[r²SCAN+U] KFeHBP2O9 in P-1: 2p-projected electron count per B site in the occupied bands = 1.1, VBM-referenced center of mass of the occupied B 2p partial DOS = -6.57 eV, 3p-projected electron count per P site in the occupied bands = 1.1, VBM-referenced center of mass of the occupied P 3p partial DOS = -5.20 eV, 2p-projected electron count per O site in the occupied bands = 5.1, VBM-referenced center of mass of the occupied O 2p partial DOS = -2.93 eV
[r²SCAN+U+rVV10] Cs2VCl4F2 in C2/m, No. 12: energy above hull (E_hull) = 0.0 meV per atom, ρ = 3.34 g/cc
[PBEsol] Zr2FeIn in P4/mmm, No. 123: C13 = 112.9 GPa, C33 = 137.5 GPa, C44 = 4.05 GPa, largest local spin magnetic moment μ_spin = 1.019 μ_B, Poisson's ratio (Voigt–Reuss–Hill average) = 0.436
[r²SCAN+U] V2SiB2O10 in C2, No. 5: cell volume per atom = 14.1 Å3/atom
[r2SCAN] CaPd2Ag in P4/mmm, No. 123: average Bader charge of Ca = 1.33 e, average Bader charge of Pd = -0.57 e, average Bader charge of Ag = -0.20 e
[r2SCAN] La2Ag6Al9 in P6/mmm, No. 191: bare conduction-electron plasma energy Ep = 3.65 eV, minimum unscreened ħω_p over polarizations = 3.59 eV, lowest-energy plasmon = 12.22 eV, negative of the ratio of the real to the imaginary part of the permittivity at 633 nm = 0.26, solar absorptivity of the opaque material = 37 %, daylight transmittance of a 10 nm film = 23 %
[r2SCAN] Ti3WRh2 in P4/mmm, No. 123: colour parameter L* = 79, colour parameter a* = 0.00, b* coordinate in CIELAB colour space = 6, C* = 6
[HSE06 + SOC] Ge5Te4Se in C2/m: intrinsic Seebeck coefficient along the direction of highest electrical conductivity at 600 K = 184 μV K⁻¹
[HSE06 + SOC] interface of AlAs0.75P0.25 with Al0.1875Ga0.8125As0.5P0.5 on AlAs0.75P0.25(001): conduction-band edge of Al0.1875Ga0.8125As0.5P0.5 above that of AlAs0.75P0.25 = 0.282 eV, valence-band edge of AlAs0.75P0.25 above that of Al0.1875Ga0.8125As0.5P0.5 = -0.388 eV, theoretical band gap of AlAs0.75P0.25 = 2.00 eV, theoretical band gap of Al0.1875Ga0.8125As0.5P0.5 = 1.89 eV
[r²SCAN+rVV10] amorphous Si68Mg32 oxynitride with 48% N (remark: a learned potential made the glass; this method failed its lab check; its conductivities tend to be low): Allen–Feldman κ at 600 K = 1.48 W/(m·K)
[r²SCAN with HSE06 band edges] cubic HfV2O7 in Pa-3, No. 205, antisite vanadium on the Hf sublattice: 0–0 transition energy for hole capture starting from charge state 0 = 2.42 eV, Franck–Condon relaxation energy on hole trapping by the 0 charge state = 0.56 eV, avg. phonon energy (h⁺ capture at q = 0) = 116 meV, lower-bound Huang-Rhys factor for capture of a hole by the defect with charge 0 = 4.8, PL band maximum ħω_max for radiative capture of a VBM hole in charge state 0 = 1.85 eV
[r2SCAN] Sr4AgAu3 in Pmm2, No. 25: reflectance at 450 nm = 45 %, reflectance at 550 nm = 46 %, reflectance at 633 nm = 58 %, reflectance at 650 nm = 59 %
[r²SCAN+rVV10] LaNI in C2/m, No. 12: cell volume per atom = 26.6 Å3/atom
[r²SCAN+U] Cs3VOF5 in I4mm, No. 107: spacing between the uppermost valence band and the next one of like spin = 2.32 eV, magnitude of the VBM offset between spin channels = 2.44 eV
[r2SCAN] AsO2 in Pc, No. 7: r2SCAN band gap without spin-orbit coupling = 3.95 eV
[r2SCAN] CaSeO4 in Cmce, No. 64, neutral Se monovacancy (V_Se), Se-rich growth conditions: net magnetic moment change Δμ = 0.0 μ_B
[GFN1-xTB (tight binding)] Nb7Au in P4/mmm: lowest zone-center optical phonon frequency (negative if imaginary) = 47.32 cm^-1
[r2SCAN] Zr2IrAl3 in R-3m: elastic modulus c11 = 274 GPa, elastic modulus c12 = 84.4 GPa, elastic modulus c13 = 95.2 GPa, elastic modulus c33 = 305 GPa, elastic modulus c44 = 105 GPa, elastic modulus c14 = 3.1 GPa
[r2SCAN] HfNb2In in Imm2, No. 44: colour parameter L* = 77, colour parameter a* = 4, b* coordinate in CIELAB colour space = 2, C* = 5
[r²SCAN+SOC] Ca3Ir2B in C2/c, No. 15, neutral B monovacancy (V_B), 24 atoms/cell: near-Fermi-level density of states (DOS, window half-width ≈ 0.4 eV) = 0.443 states/eV per atom
[MACE-MPA-0 (machine-learned potential)] TaGe in P2_13, No. 198: E_f = -0.30 eV atom⁻¹
[HSE06] Sr3ZnPtO6 in R-3c, Zn on Pt's site (remark: further charges may be stable): ε(-1/-2) − Ev = 0.87 eV, Ec − ε(-1/-2) = 3.53 eV
[r²SCAN+rVV10] P63/m Ti3Se4(10-10) on P63mc AlN(11-20): minimum atom–atom distance between film and substrate = 1.97 angstrom, interface dipole = -0.09 eV
[r²SCAN+rVV10 with HSE06 band edges] rhombohedral CaGa2As2(11-20) with a tetragonal niobium phosphide (001) overlayer (remark: this method failed a lab check: a barrier's change between two metals on one substrate): Schottky barrier height for electrons = 0.752 eV, Schottky barrier height for holes = -0.349 eV